DFT results

At the r2SCAN+U level, HfTiMoO6 (space group P42nm) shows a main component Vzz of the EFG tensor at Hf of 16.1 ×10²¹ V/m², an electric field gradient asymmetry η at the hafnium nucleus of 0.05, a magnitude of e²qQ/h at the Hf site of 1312 MHz, a highest ν_NQR(Hf) of 281 MHz, a main component Vzz of the EFG tensor at Ti of 2.49 ×10²¹ V/m² and an electric field gradient asymmetry η at the titanium nucleus of 0.36.
According to r2SCAN+U, MgCr3(SO4)6 (space group R3, no. 146) has a main component Vzz of the EFG tensor at Mg of -0.32 ×10²¹ V/m², an electric field gradient asymmetry η at the magnesium nucleus of 0.00, a magnitude of e²qQ/h at the Mg site of 1.53 MHz and a highest ν_NQR(Mg) of 0.458 MHz.